According to r2SCAN meta-GGA, LaPt2Al4Si in P4/nmm, tetragonal has an interband ε2 at 0.5 eV of 80, an interband ε2 at 0.75 eV of 43, an interband ε2 at 1 eV of 28, an interband ε2 at 1.25 eV of 19, an interband ε2 at 1.5 eV of 10 and an interband ε2 at 2 eV of 11. According to r2SCAN meta-GGA, La3Mg2Pd4 in C2/m, monoclinic has an interband ε2 at 3 eV of 11 and an interband ε2 at 5 eV of 5.8. According to r2SCAN meta-GGA, Cu15Zn4Ge in P4/mmm, tetragonal has an interband ε2 at 0.5 eV of 78, an interband ε2 at 0.75 eV of 27, an interband ε2 at 1 eV of 14, an interband ε2 at 1.25 eV of 9.8, an interband ε2 at 1.5 eV of 6.4 and an interband ε2 at 2 eV of 5.7. At the r2SCAN meta-GGA level, Mg9Cu2Al3Si7 in P-6, hexagonal shows an interband ε2 at 3 eV of 33 and an interband ε2 at 5 eV of 6.3. At the r2SCAN meta-GGA level, Sc4Rh3Ir in I4/mmm shows an interband ε2 at 3 eV of 6.3 and an interband ε2 at 5 eV of 15. At the r2SCAN meta-GGA level, NdRu4P12 in Im-3 shows an interband ε2 at 0.5 eV of 8.7, an interband ε2 at 0.75 eV of 13, an interband ε2 at 1 eV of 5.9, an interband ε2 at 1.25 eV of 5.0, an interband ε2 at 1.5 eV of 4.3 and an interband ε2 at 2 eV of 11. At the r2SCAN meta-GGA level, C14 HoOs2 shows an interband ε2 at 0.5 eV of 78, an interband ε2 at 0.75 eV of 61, an interband ε2 at 1 eV of 47, an interband ε2 at 1.25 eV of 34, an interband ε2 at 1.5 eV of 37 and an interband ε2 at 2 eV of 35. According to r2SCAN meta-GGA, AgIn2Ga in P4/mmm, tetragonal has an interband ε2 at 3 eV of 5.4 and an interband ε2 at 5 eV of 1.6. At the r²SCAN+rVV10 level, La5AgTe4 in Immm shows an interband ε2 at 0.5 eV of 51, an interband ε2 at 0.75 eV of 41, an interband ε2 at 1 eV of 23, an interband ε2 at 1.25 eV of 12, an interband ε2 at 1.5 eV of 6.5 and an interband ε2 at 2 eV of 3.9. At the r2SCAN meta-GGA level, Mg2Pd3Cu3 in Pmmm, orthorhombic shows an interband ε2 at 3 eV of 8.9 and an interband ε2 at 5 eV of 5.5. At the r2SCAN meta-GGA level, FeNi in C2/m, monoclinic shows an interband ε2 at 3 eV of 16 and an interband ε2 at 5 eV of 5.5. At the r2SCAN meta-GGA level, Sc6Ir7Ga16 in Fm-3m shows an interband ε2 at 3 eV of 9.1 and an interband ε2 at 5 eV of 12. According to r2SCAN meta-GGA, BaPd3S4 in Pm-3n, cubic has an interband ε2 at 0.5 eV of 11, an interband ε2 at 0.75 eV of 19, an interband ε2 at 1 eV of 14, an interband ε2 at 1.25 eV of 14, an interband ε2 at 1.5 eV of 16 and an interband ε2 at 2 eV of 12. At the r2SCAN meta-GGA level, Y2CoIrB2N2 in P-4m2 shows an interband ε2 at 0.5 eV of 12, an interband ε2 at 0.75 eV of 19, an interband ε2 at 1 eV of 29, an interband ε2 at 1.25 eV of 28, an interband ε2 at 1.5 eV of 15 and an interband ε2 at 2 eV of 10. At the r2SCAN meta-GGA level, Zr2PdZn in I4/mmm, tetragonal shows an interband ε2 at 3 eV of 11 and an interband ε2 at 5 eV of 6.5. According to r2SCAN meta-GGA, Pd4Pt3Cu2 in C2/m, monoclinic has an interband ε2 at 0.5 eV of 142, an interband ε2 at 0.75 eV of 76, an interband ε2 at 1 eV of 49, an interband ε2 at 1.25 eV of 37, an interband ε2 at 1.5 eV of 28 and an interband ε2 at 2 eV of 20.